At the r²SCAN level, the (201) surface of In3 S2 Se2 [C2/m, #12] shows a work function of 4.14 eV. At the PBEsol level, the sodium yttrium indium chloride NaYIn<sub>2</sub>Cl<sub>6</sub> [R3, #146] (on the lattice of NaScIn2Cl6) shows a lowest optical phonon at the zone centre (negative if imaginary) of 39.88 cm⁻¹, a mean electronic relative permittivity of 3.899, a long-wavelength refractive index (mean over directions) of 1.975 and a birefringence (extraordinary less ordinary index) of -0.037.